| Formula | Space group | Theory | Remark | Volume of the conventional unit cell [Å³] | Number of atoms in the cell |
|---|---|---|---|---|---|
| Heusler MnFe2Al | Fm-3m, No. 225 | DFT (PBEsol) | not the ground state | 175.6 | 16 |